Simulation summary

compound  symmetry  method  formation energy from the elements [eV/atom]  observed
PtPdY  Cmcm, No. 63  r2SCAN  -1.06  -
full-Heusler SnHfNi2  -  r²SCAN0  -0.49  -
Cr2Si  I4/mcm  r2SCAN  -0.10  -
ordered Cs1.5Rb0.5CdGe  Pm, No. 6  r2SCAN  -0.20  -
Ti4Ta2Nb2W  P-1  r2SCAN  0.03  -
LiI  P63/mmc  vdW-DF2  -1.50  LiI (Fm-3m): formation enthalpy -64.8 kcal/mol (single crystal, 298 K)
KCrOsO6  P312  r2SCAN  -1.54  -
Al2Cu2Sc  I4/mmm, No. 139  r2SCAN  -0.34  -
BiAu5Cu  P4/mmm, No. 123  r2SCAN  0.05  -
Nb12Li7S24  P-1, No. 2  PBEsol  -1.34  -
wadeite-type TiRb2Si3O9  -  r2SCAN  -2.97  -
AuPdCaBa  R3m, No. 160  r2SCAN  -0.67  -
AuGaTe2  P-4m2  r²SCAN+rVV10  -0.20  -
Ta3Rh5BiSm4Na3O24  P2_1/m, No. 11  r2SCAN  -2.42  -
Ba2MgGa2As4  C2/m  r²SCAN+rVV10  -0.90  -
PuRbF6  R-3, No. 148  r2SCAN  -3.41  -
Zr6P2S  C2/m  r2SCAN  -1.18  -
AlAg4La5  P4/mmm, No. 123  r2SCAN  -0.30  -
Ca6Ba  C2/m, No. 12  r2SCAN  0.02  -
CrTaGe  P-62m, No. 189  r2SCAN  -0.21  -
Pb2TlPd3Ca3  Amm2, No. 38  r2SCAN  -0.67  -
InAgTi4N2  P-6m2, No. 187  r2SCAN  -1.12  -
Ga2GdSb  P4/mmm, No. 123  SevenNet-l3i5 (machine-learned potential)  -0.52  -
PdSe2I  Pmma, No. 51  optB86b-vdW  -0.20  -